## Fe5Ir3 (Im-3m)
DFT (PBE) results
lead of parallel spins with both orders on one structure: -13.7 meV per magnetic atom
change of the lead of parallel spins for each 1% more volume: 3.29 meV per magnetic atom
excess volume of parallel spins over the opposed order: 1.16 %
size of the moments with parallel spins over that in the opposed order: 1.19

## Fe2Co2Zn (R-3m)
r2SCAN meta-GGA results
lead of parallel spins with both orders on one structure: 169.1 meV per magnetic atom
change of the lead of parallel spins for each 1% more volume: -1.03 meV per magnetic atom
excess volume of parallel spins over the opposed order: -0.67 %
size of the moments with parallel spins over that in the opposed order: 1.02

## Ag₂CoCrO₄ (P3̄m1)
r2SCAN+U results
lead of parallel spins with both orders on one structure: -29.0 meV per magnetic atom
change of the lead of parallel spins for each 1% more volume: 4.51 meV per magnetic atom
excess volume of parallel spins over the opposed order: 0.46 %
size of the moments with parallel spins over that in the opposed order: 1.02
share of the antiparallel order's lead that 1% more volume takes away: 15.6 %
lead of the antiparallel order, with both orders on one structure: 29 meV per magnetic atom

## NaOsF₆ (Fm3̄m)
r2SCAN meta-GGA results
lead of parallel spins with both orders on one structure: -2.0 meV per magnetic atom
change of the lead of parallel spins for each 1% more volume: 0.12 meV per magnetic atom
excess volume of parallel spins over the opposed order: 0.05 %
size of the moments with parallel spins over that in the opposed order: 1.00

## FeO (iron(II) oxide) (Pnma)
r2SCAN+rVV10 results
lead of parallel spins with both orders on one structure: -61.7 meV per magnetic atom
change of the lead of parallel spins for each 1% more volume: 4.53 meV per magnetic atom
excess volume of parallel spins over the opposed order: 1.76 %
size of the moments with parallel spins over that in the opposed order: 1.04
share of the antiparallel order's lead that 1% more volume takes away: 7.3 %
lead of the antiparallel order, with both orders on one structure: 62 meV per magnetic atom